{"compound": "monoclinic Al₂MoO₅", "space_group": "P2₁/c", "method": "DFT-r2SCAN", "volume of the conventional unit cell (Z = 8) [Å³]": 600.3}
{"compound": "monoclinic GeCSi₆", "space_group": "Cm", "method": "DFT-PBE", "volume of the conventional unit cell (16 atoms) [Å³]": 290.4}
{"compound": "triclinic Ni₇PtSi₈", "space_group": "P1̄", "method": "DFT-PBEsol", "volume of the conventional unit cell (32 atoms) [Å³]": 391.4, "volume per atom [Å³]": 12.23}
{"compound": "triclinic KHSeO₃ (potassium hydrogen selenite)", "space_group": "P1̄", "method": "r2SCAN+rVV10", "volume of the conventional unit cell (12 atoms) [Å³]": 164.2}
{"compound": "CuZnH3", "space_group": "Pm-3m", "method": "PET-OMat-S (machine-learned potential)", "volume of the conventional unit cell [Å³]": 43.46, "number of atoms in the cell": 5}
{"compound": "trigonal KTlCdF₆", "space_group": "P312", "method": "DFT-r2SCAN", "volume of the conventional unit cell (9 atoms) [Å³]": 164.3}
{"compound": "cubic NiFe", "space_group": "Pm3̄m", "method": "DFT-PBEsol", "volume of the conventional unit cell (Z = 1) [Å³]": 22.06, "volume per atom [Å³]": 11.03}
{"compound": "VMnB", "space_group": "Fmmm", "method": "PET-OMat-S (machine-learned potential)", "volume of the conventional unit cell [Å³]": 229.5, "number of atoms in the cell": 24}
{"compound": "triclinic BaCo₂SnN₂", "space_group": "P1", "method": "DFT-r2SCAN", "volume of the conventional unit cell [Å³]": 328.1, "number of atoms in the cell": 18}
{"compound": "orthorhombic LiCaTa₂O₆F", "space_group": "Imma", "method": "DFT-r2SCAN", "volume of the conventional unit cell [Å³]": 555.7, "number of atoms in the cell": 44}
{"compound": "orthorhombic MgCd₃O₄", "space_group": "Pmn2₁", "method": "DFT-HSE06", "volume of the conventional unit cell [Å³]": 240.8, "number of formula units Z": 2}
{"compound": "VWC2", "space_group": "P63/mmc", "method": "DFT-r2SCAN", "volume of the conventional unit cell (8 atoms) [Å³]": 77.36}
{"compound": "Ba2IrO5", "space_group": "Pnma", "method": "DFT-r2SCAN", "volume of the conventional unit cell [Å³]": 482.6, "number of formula units Z": 4}
{"compound": "tetragonal Sr₂CoTiO₆", "space_group": "P4/mmm", "method": "r2SCAN+U", "volume of the conventional unit cell (10 atoms) [Å³]": 116.1}
{"compound": "tetragonal Ti₄FeNi", "space_group": "P4/mmm", "method": "AM05", "volume of the conventional unit cell [Å³]": 83.05, "number of formula units Z": 1}
{"compound": "CdZn3Te4", "space_group": "Pmm2", "method": "DFT-PBEsol", "volume of the conventional unit cell [Å³]": 234.9, "number of atoms in the cell": 8}